SrPbSiS<sub>4</sub> (Pnma, no. 62) was studied in DFT-r2SCAN, where its volume per atom equals 25.9 A^3/atom. zinc-blende GaP was studied in DFT-PBEsol, where its K<sub>0</sub> equals 85 GPa. Measurements on GaP (F-43m) find a bulk modulus of 89 GPa (cubic).